Q: What does HSE06 give for As4 Cd5 K2 P2 Zn3 (space group Fmm2)?
A: The calculated VBM–CBM gap is 0.90 eV.

Q: What does r2SCAN+rVV10 give for C24H32N10O10Zn (space group P-1)?
A: The calculated VBM–CBM gap is 2.72 eV.

Task: estimate the SCAN+rVV10 result for F6 Li2 Ti1 (space group P-31m).
Answer: calculated VBM–CBM gap 5.25 eV

Q: What does HSE06 give for Na3LaO3 (space group Pm-3m)?
A: The calculated VBM–CBM gap is 2.33 eV.